{"formula": "Ag2MoI4O14", "sg": "C2/c", "xc": "r²SCAN", "r2SCAN gap without the coupling [eV]": 2.12}
{"formula": "Zr4Sn2CN", "sg": "P-3m1", "xc": "r²SCAN", "states at the Fermi level [per eV per atom]": 0.35}
{"formula": "SrPdZn2 intermetallic", "sg": "R3m", "xc": "r²SCAN", "absorption of a small sphere in water (400 to 700 nm) [μm²/μm³]": 38, "absorption of a small sphere in water (700 to 1350 nm) [μm²/μm³]": 5.0}
{"formula": "La4CuAu3 intermetallic", "sg": "Pmm2", "xc": "r²SCAN", "mean Bader charge (La) [e]": 1.42, "mean Bader charge (Cu) [e]": -1.09, "mean Bader charge (Au) [e]": -1.53}
{"formula": "KBaGdWO6", "sg": "F-43m", "xc": "r²SCAN with spin–orbit coupling", "spin magnetisation [T]": 0.55}
{"formula": "NaTl(SO4)2", "sg": "C2/m", "xc": "r²SCAN", "r2SCAN gap without the coupling [eV]": 2.58}
{"formula": "AgVP2S6(010) slab", "sg": "P2/c", "case": "Ag-terminated, with 2 S beneath, from the bulk band edges", "xc": "r²SCAN+rVV10", "surface ionization energy [eV]": 5.7}
{"formula": "Co4Pd6Pt4Be", "sg": "I4/mmm", "xc": "r²SCAN", "bulk modulus [GPa]": 199}